crystal	symmetry	functional	result
triclinic C20H24N2O6S2	P-1	r2SCAN+rVV10	mean Bader basin volume (C) 9.8 Å³; mean Bader basin volume (H) 6.0 Å³; mean Bader basin volume (O) 17.9 Å³; mean Bader basin volume (N) 13.6 Å³; mean Bader basin volume (S) 5.7 Å³
monoclinic Co3Ge5Sc2	C2/c	r²SCAN	mean Bader basin volume (Sc) 11.4 Å³; mean Bader basin volume (Co) 13.6 Å³; mean Bader basin volume (Ge) 17.4 Å³
C15H13ClN2O2S	P-1	r2SCAN+rVV10	mean Bader basin volume (C) 9.9 Å³; mean Bader basin volume (H) 5.8 Å³; mean Bader basin volume (O) 15.3 Å³; mean Bader basin volume (N) 12.9 Å³; mean Bader basin volume (S) 31.9 Å³; mean Bader basin volume (Cl) 28.7 Å³
tetragonal Ge4Ir3PdSr2	P-4m2	r²SCAN	mean Bader basin volume (Sr) 17.1 Å³; mean Bader basin volume (Ir) 24.1 Å³; mean Bader basin volume (Pd) 19.4 Å³; mean Bader basin volume (Ge) 16.2 Å³
monoclinic AgKSbSe3	P2_1/m	r2SCAN+rVV10	mean Bader basin volume (K) 21.3 Å³; mean Bader basin volume (Ag) 19.6 Å³; mean Bader basin volume (Sb) 20.4 Å³; mean Bader basin volume (Se) 33.7 Å³
tetragonal Al2CoHf2Ir2Mn	P-4m2	r²SCAN	mean Bader basin volume (Hf) 12.4 Å³; mean Bader basin volume (Mn) 13.8 Å³; mean Bader basin volume (Co) 14.6 Å³; mean Bader basin volume (Ir) 27.2 Å³; mean Bader basin volume (Al) 7.4 Å³
Fr2SrF4	I4/mmm	r²SCAN	mean Bader basin volume (Fr) 41.4 Å³; mean Bader basin volume (Sr) 16.2 Å³; mean Bader basin volume (F) 18.1 Å³
orthorhombic AgBiF2Se	Cmcm	r²SCAN	mean Bader basin volume (Ag) 31.3 Å³; mean Bader basin volume (Bi) 19.8 Å³; mean Bader basin volume (Se) 27.9 Å³; mean Bader basin volume (F) 14.4 Å³
monoclinic Ge3PtSc3	C2/m	r²SCAN	mean Bader basin volume (Sc) 11.8 Å³; mean Bader basin volume (Pt) 24.1 Å³; mean Bader basin volume (Ge) 23.3 Å³
MnNi2Pd6	C2/m	r²SCAN	mean Bader basin volume (Mn) 10.6 Å³; mean Bader basin volume (Ni) 11.5 Å³; mean Bader basin volume (Pd) 15.6 Å³
tetragonal Rh3Ti4W	P4/mmm	r²SCAN	mean Bader basin volume (Ti) 9.6 Å³; mean Bader basin volume (W) 21.1 Å³; mean Bader basin volume (Rh) 20.2 Å³
monoclinic AcCuLaS4	P2_1/m	r²SCAN	mean Bader basin volume (La) 20.5 Å³; mean Bader basin volume (Cu) 12.4 Å³; mean Bader basin volume (Ac) 23.6 Å³; mean Bader basin volume (S) 26.2 Å³
Ra2Ag5AmS6	C2/m	r²SCAN	mean Bader basin volume (Ag) 20.1 Å³; mean Bader basin volume (Ra) 29.8 Å³; mean Bader basin volume (Am) 20.4 Å³; mean Bader basin volume (S) 26.5 Å³
beta-H7LaNi5	-	r²SCAN	mean Bader basin volume (La) 19.3 Å³; mean Bader basin volume (Ni) 11.5 Å³; mean Bader basin volume (H) 4.2 Å³
Sr6Ag2Zn	Fmmm	r²SCAN	mean Bader basin volume (Sr) 32.0 Å³; mean Bader basin volume (Ag) 48.8 Å³; mean Bader basin volume (Zn) 49.4 Å³
orthorhombic ClGd3O4	Cmcm	r²SCAN	mean Bader basin volume (Gd) 15.8 Å³; mean Bader basin volume (O) 15.7 Å³; mean Bader basin volume (Cl) 31.8 Å³
orthorhombic FeNdO3	Pnma	r2SCAN+U	mean Bader basin volume (Nd) 15.8 Å³; mean Bader basin volume (Fe) 7.3 Å³; mean Bader basin volume (O) 12.2 Å³
BiI3	P-31m	r2SCAN+rVV10	mean Bader basin volume (Bi) 24.3 Å³; mean Bader basin volume (I) 48.9 Å³
TiVGe	I4/mmm	r²SCAN	mean Bader basin volume (Ti) 11.2 Å³; mean Bader basin volume (V) 12.3 Å³; mean Bader basin volume (Ge) 21.7 Å³
monoclinic CeCsF6Rb2	P2_1/c	r2SCAN+U	mean Bader basin volume (Cs) 37.3 Å³; mean Bader basin volume (Rb) 27.6 Å³; mean Bader basin volume (Ce) 18.7 Å³; mean Bader basin volume (F) 19.3 Å³
hexagonal Cu2Si	P-62m	r²SCAN	mean Bader basin volume (Cu) 11.3 Å³; mean Bader basin volume (Si) 13.5 Å³
orthorhombic IrNiRh14	Amm2	r²SCAN	mean Bader basin volume (Ni) 10.3 Å³; mean Bader basin volume (Rh) 13.7 Å³; mean Bader basin volume (Ir) 15.5 Å³
rhombohedral IrPd2Rh	R3m	r²SCAN	mean Bader basin volume (Rh) 13.8 Å³; mean Bader basin volume (Ir) 15.0 Å³; mean Bader basin volume (Pd) 14.4 Å³
Hf3Ga2Al2	Immm	r²SCAN	mean Bader basin volume (Hf) 16.9 Å³; mean Bader basin volume (Ga) 21.3 Å³; mean Bader basin volume (Al) 16.0 Å³